Calculated properties

| Formula | Space group | Case | Theory | Result |
|---|---|---|---|---|
| Cu2B2SeS3 | C2, #5 | substitutional silicon on the boron site (SiB) | r2SCAN with HSE06 band edges | emission FWHM at 300 K for hole capture in charge state -1 0.37 eV |
| LaIr2Si | I41/amd, #141 | - | r2SCAN | reflectivity (450 nm) 50 %; reflectivity (550 nm) 53 %; reflectivity (633 nm) 53 %; reflectivity (650 nm) 53 % |
| La5Pd5Ag2 | C2/m, #12 | - | r2SCAN | avg. Bader vol. (La) 23.2 Å³; avg. Bader vol. (Pd) 27.0 Å³; avg. Bader vol. (Ag) 23.5 Å³ |
| Na2LaAcS4 | P2/m, #10 | - | r2SCAN+rVV10 | VB1–VB2 splitting 0.01 eV |
| cristobalite-like GeSe2 | I-42d, #122 | - | r2SCAN and r2SCAN+rVV10 | highest linear electro-optical (Pockels) coefficient 7.74 pm/V; largest product of the cubed refractive index and the Pockels coefficient 142 pm/V; largest n³r divided by the dielectric constant along the field 14.8 pm/V |
| Ba2Zn4InSn3 | P-4m2 | - | r2SCAN | N(EF) with SOC 0.26 per eV per atom |
| YCrF7 | P21/c | - | r2SCAN+U | net spin moment 0.2 Bohr magnetons per atom |
| CeAu2Cd | Fm-3m, #225 | - | r2SCAN | plasma frequency 5.51 eV; RMS Fermi velocity 5.62 ×10⁵ m/s; interconnect figure of merit ρλ 10.2 ×10⁻¹⁶ Ω m²; degree of spin polarization of the current -21 % |
| γ′-TaCo3 | - | -3% [111] uniaxial strain | PET-OMAD-S (machine-learned potential) | E(ε) − E(0) 15.04 meV atom⁻¹; stress along the uniaxial loading direction (positive for tension) -14.31 GPa |
| Ag2HgRhF8 | P2/m, #10 | - | r2SCAN | distance between the nearest rhodium and fluorine atoms 1.94 Å; distance between the nearest mercury and fluorine atoms 2.09 Å; distance between the nearest silver and fluorine atoms 2.34 Å |
| La8MgCo2 | C2/m, #12 | - | r2SCAN | lanthanum 5d occupation number per atom 2.4; band center ε_5d − EF of occupied La states -1.27 eV; lanthanum 4f occupation number per atom 0.1; band center ε_4f − EF of occupied La states -1.12 eV; cobalt 3d occupation number per atom 7.9; band center ε_3d − EF of occupied Co states -1.76 eV |
| La2SnO5 | P21/c, #14 | - | r2SCAN | κL along a at 300 K (BTE, r2SCAN) 2.31 W/m-K; lattice thermal cond. κ_latt ∥ b (T = 300 K, r2SCAN, Boltzmann eq.) 2.77 W/m-K; r2SCAN BTE lattice thermal conductivity along c at 300 K 3.22 W/m-K; MFP below which phonons contribute 50% of κ_lat at 300 K (r²SCAN, BTE) 24.4 nm; mean κ_lat at 300 K with no phonon–isotope scattering (r2SCAN phonon BTE) 2.73 W/m-K; relative weight of four-phonon processes in the scattering of heat-conducting phonons at 300 K (r2SCAN Boltzmann transport) 5.7 % |